Crystal  Symmetry  System  Theory  Remark  Result
beta-Si3N4  -  Sn_Si center  HSE06  -  metastable (0/1-) level relative to the valence band maximum 5.22 eV; metastable (0/1-) level's depth below the conduction band minimum 0.56 eV; metastable (1-/2-) level relative to the valence band maximum 3.34 eV; metastable (1-/2-) level's depth below the conduction band minimum 2.44 eV
HfO2  Pca21  Ti on Hf's site next to interstitial O  r2SCAN  -  metastable (2+/1+) level relative to the valence band maximum 0.14 eV; metastable (1+/0) level relative to the valence band maximum 0.27 eV; metastable (0/1-) level relative to the valence band maximum 2.03 eV; metastable (1-/2-) level relative to the valence band maximum 1.17 eV; metastable (4-/5-) level relative to the valence band maximum 5.11 eV
monoclinic ZrO2  #14  Ge_Zr–Ti_Zr center  HSE06  -  metastable (0/1-) level relative to the valence band maximum 4.05 eV; metastable (0/1-) level's depth below the conduction band minimum 1.15 eV; metastable (1-/2-) level relative to the valence band maximum 3.37 eV; metastable (1-/2-) level's depth below the conduction band minimum 1.84 eV
InGaZnO4  #10  V_Zn–H_i center, alloy in an ordered configuration  r2SCAN  the host may rearrange around v_Zn–H_i(+1)  metastable (1+/0) level relative to the valence band maximum -0.51 eV